Calculations on Zr5Ir6In (Immm) with r2SCAN meta-GGA yield an E_form of -0.82 eV/atom.